DFT results

Li3Cr3SiO8 (space group R-3m) by r²SCAN+U → TCW -280 K
CsKMnCl4 (space group P21/m) by r²SCAN+U+rVV10 → TCW -3.3 K
Mg4MnS5 (space group C2/m) by r2SCAN → TCW -48 K
cubic Cr3B7O13I boracite by r²SCAN+U → TCW -137 K
C10H22CoN4O16P4 (space group P-1) by r²SCAN+U+rVV10 → TCW -0.19 K
Fe4OF6 (space group C2/c) by r²SCAN+U → TCW -155 K
Cu2NiO4 (space group Fdd2) by r²SCAN+U → TCW -31 K
RbKHgF6 (space group P3m1) by r2SCAN → TCW -53 K